Calculated properties

r²SCAN+rVV10 predicts that tetragonal Rb2NbI5Br [I4mm] has a spacing between the uppermost valence band and the next one of like spin of 0.50 eV.
r²SCAN+U predicts that monoclinic RbMnMo2O8 [C2/m] has a spacing between the uppermost valence band and the next one of like spin of 0.71 eV.
r²SCAN+U predicts that orthorhombic MgInMoO4 [Imma] has a spacing between the uppermost valence band and the next one of like spin of 0.00 eV.
r²SCAN+U predicts that trigonal Ba3Ti2VO8 [P-3m1] has a spacing between the uppermost valence band and the next one of like spin of 0.05 eV.
r²SCAN+rVV10 gives rhombohedral Tl4La3CeSe8 [R-3m] a spacing between the uppermost valence band and the next one of like spin of 0.59 eV and an energy distance to the opposite-spin VBM of 0.57 eV.
r2SCAN predicts that monoclinic Ag3Mg2USe6 [C2/m] has a spacing between the uppermost valence band and the next one of like spin of 0.00 eV.
r²SCAN+U predicts that trigonal CaMn(SO4)2 [P-3m1] has a spacing between the uppermost valence band and the next one of like spin of 0.03 eV.
r2SCAN predicts that orthorhombic RbBa2NpO5 [Immm] has a spacing between the uppermost valence band and the next one of like spin of 0.29 eV.
r²SCAN+rVV10 predicts that Fr2TcCl6 [Fm-3m] has a spacing between the uppermost valence band and the next one of like spin of 0.00 eV.
r²SCAN+U+rVV10 gives K2Tl2MnCl6 [C2/m] a spacing between the uppermost valence band and the next one of like spin of 0.20 eV.
r2SCAN gives monoclinic Pb4FeSb6S14 [P2_1/c] a spacing between the uppermost valence band and the next one of like spin of 0.53 eV.
r2SCAN predicts that Rb2NaCmF6 [I4/m] has a spacing between the uppermost valence band and the next one of like spin of 0.00 eV and an energy distance to the opposite-spin VBM of 2.70 eV.
r²SCAN+U predicts that La2MnRhO6 [C2/m] has a spacing between the uppermost valence band and the next one of like spin of 0.23 eV.
r2SCAN predicts that pyrite-type MnSe2 [Pa-3] has a spacing between the uppermost valence band and the next one of like spin of 0.28 eV.
r2SCAN gives orthorhombic Ba3NbF10 [Cmcm] a spacing between the uppermost valence band and the next one of like spin of 0.00 eV.
r2SCAN predicts that rhombohedral Np2H4S [R-3m] has a spacing between the uppermost valence band and the next one of like spin of 0.04 eV.
r²SCAN+rVV10 predicts that rhombohedral CsOsCl6 [R-3m] has a spacing between the uppermost valence band and the next one of like spin of 0.00 eV.
r²SCAN+rVV10 gives hexagonal K6MnSe4 [P6_3mc] a spacing between the uppermost valence band and the next one of like spin of 0.00 eV.
r2SCAN gives Ca2MgRhO6 [P21/c] a spacing between the uppermost valence band and the next one of like spin of 0.04 eV.
r2SCAN gives monoclinic Na2Ag2PuSe4 [C2/m] a spacing between the uppermost valence band and the next one of like spin of 0.01 eV.
r²SCAN+rVV10 gives PbGd2Br2 [P-3m1] a spacing between the uppermost valence band and the next one of like spin of 0.00 eV.
r²SCAN+rVV10 predicts that K2YNpTe4 [P2/m] has a spacing between the uppermost valence band and the next one of like spin of 0.00 eV.
r²SCAN+U+rVV10 gives rhombohedral CsMn2SbCl8 [R32] a spacing between the uppermost valence band and the next one of like spin of 0.02 eV.
r²SCAN+U gives triclinic Fe5W(PO4)6 [P1] a spacing between the uppermost valence band and the next one of like spin of 0.18 eV and an energy distance to the opposite-spin VBM of 1.09 eV.